Simulation summary

Formula  Space group  Functional  Conventional cell volume (Z = 2) [Å³]
Au4Ag2Cu3  C2/m  r²SCAN  279.9